Simulation summary

Task: estimate the MACE-MPA-0 (machine-learned potential) result for H2TaNbO6 [R3, No. 146].
Answer: conventional cell volume (hexagonal axes, 30 atoms) 278.8 Å³ and volume per atom 9.295 Å³

Task: estimate the r²SCAN+rVV10 result for Ti2SnO6 [P42/mnm, No. 136].
Answer: conventional cell volume (18 atoms) 196.0 Å³

Q: What does r2SCAN meta-GGA give for LaIr3Be2 [P6/mmm, No. 191]?
A: The conventional cell volume is 90.30 Å³ and the number of formula units Z is 1.

Q: What does r²SCAN+rVV10 give for MnRe2O8 (manganese perrhenate) [P-3m1, No. 164]?
A: The conventional cell volume is 173.2 Å³ and the number of atoms in the cell is 11.

Task: estimate the r2SCAN meta-GGA result for Au5Zn3 [P4/mmm, No. 123].
Answer: conventional cell volume (Z = 1) 129.0 Å³

Q: What does MACE-MPA-0 (machine-learned potential) give for B2NP [P-4m2, No. 115] (remark: doubtful: it relaxed to a cell whose proportions differ from the given one's by over 8%)?
A: The conventional cell volume (Z = 1) is 35.25 Å³.

Q: What does r2SCAN meta-GGA give for BiPd2O4 [I41/a, No. 88]?
A: The conventional cell volume is 348.3 Å³ and the number of formula units Z is 4.

Task: estimate the GGA-PBEsol result for Zr28Ti8In8Pb5SnC20Bi6Te [Cm, No. 8].
Answer: conventional cell volume 2854 Å³ and number of formula units Z 2

Q: What does GGA-PBEsol give for Co3AgCu3 [I4mm]?
A: The conventional cell volume is 164.3 Å³ and the number of atoms in the cell is 14.

Q: What does GGA-PBEsol give for Ti2Co7 [Fmmm, No. 69]?
A: The conventional cell volume is 411.8 Å³, the number of formula units Z is 4 and the volume per atom is 11.44 Å³.

Q: What does GFN1-xTB (tight binding) give for Ga7P4As3 [R3m]?
A: The conventional cell volume (hexagonal axes, 42 atoms) is 968.9 Å³.

Task: estimate the r2SCAN meta-GGA result for D019 GdAl3.
Answer: conventional cell volume (Z = 2) 159.3 Å³

Q: What does r2SCAN meta-GGA give for Sn2SbBr [P-6m2, No. 187]?
A: The conventional cell volume (4 atoms) is 128.6 Å³.

Task: estimate the r²SCAN+rVV10 result for LiBiF6 (lithium hexafluorobismuthate) [R-3, No. 148].
Answer: conventional cell volume (hexagonal axes) 301.2 Å³ and number of formula units Z 3

Q: What does rVV10 give for FeBr3 (ferric bromide) [R-3, No. 148] (remark: not the ground state)?
A: The conventional cell volume (hexagonal axes) is 661.1 Å³ and the number of formula units Z is 6.

Task: estimate the rVV10 result for HfFe2Al [Fm-3m, No. 225].
Answer: conventional cell volume 221.1 Å³ and number of atoms in the cell 16

Q: What does SevenNet-l3i5 (machine-learned potential) give for LaYGa2O6 [I-42m, No. 121]?
A: The conventional cell volume (Z = 2) is 233.9 Å³.

Q: What does GGA-PBEsol give for In3Al3P5As [P3m1, No. 156]?
A: The conventional cell volume is 278.6 Å³ and the number of formula units Z is 1.

Task: estimate the SevenNet-0 (machine-learned potential) result for ScTaCo2Bi2 [Pmn21].
Answer: conventional cell volume (Z = 2) 234.6 Å³

Q: What does GGA-PBEsol give for LiHf2VN4 [I-4m2, No. 119]?
A: The conventional cell volume (Z = 2) is 162.1 Å³.

Task: estimate the SevenNet-0 (machine-learned potential) result for α-elemental tin.
Answer: conventional cell volume (8 atoms) 293.1 Å³

Q: What does r2SCAN meta-GGA give for Co2RhSi [P21/m, No. 11]?
A: The conventional cell volume (24 atoms) is 282.7 Å³.

Task: estimate the r2SCAN meta-GGA result for Li2Zr2NbN4 [R-3m, No. 166].
Answer: conventional cell volume (hexagonal axes, Z = 3) 287.0 Å³ and volume per atom 10.63 Å³

Q: What does PBEsol+U give for LuRh2PtB [P4/mmm, No. 123]?
A: The conventional cell volume is 71.79 Å³ and the number of atoms in the cell is 5.

Q: What does r2SCAN meta-GGA give for Ga6As5Sb [P3m1, No. 156]?
A: The conventional cell volume (12 atoms) is 284.7 Å³.

Q: What does r2SCAN meta-GGA give for Al54PN53 [R3, No. 146]?
A: The conventional cell volume (hexagonal axes, 324 atoms) is 3418 Å³.

Q: What does DFT-LDA give for Al2AsP [P3m1, No. 156]?
A: The conventional cell volume (8 atoms) is 170.3 Å³.

Q: What does GGA-PBE give for WMoSb2 [P-6m2, No. 187]?
A: The conventional cell volume is 80.11 Å³ and the number of atoms in the cell is 4.

Task: estimate the HSE06 hybrid DFT result for Zn12AuHf11O36 [P1, No. 1].
Answer: conventional cell volume 694.8 Å³, number of atoms in the cell 60 and volume per atom 11.58 Å³

Q: What does r2SCAN meta-GGA give for MgCuAl2 [Cmcm]?
A: The conventional cell volume (16 atoms) is 259.5 Å³.

Q: What does r2SCAN meta-GGA give for MgCdHg3Se5 [Imm2, No. 44]?
A: The conventional cell volume is 574.4 Å³ and the number of formula units Z is 2.

Task: estimate the r2SCAN meta-GGA result for Ti3FeAl3Si2 [P-62m, No. 189].
Answer: conventional cell volume (Z = 1) 132.4 Å³